Simulation summary

Within r2SCAN+rVV10, a neutral chromium monovacancy (VCr) in 1T-CrSe2 (Cr-rich) is found to have an E_f (unrelaxed) of 4.40 eV and a change in net magnetisation of -4.8 Bohr magnetons.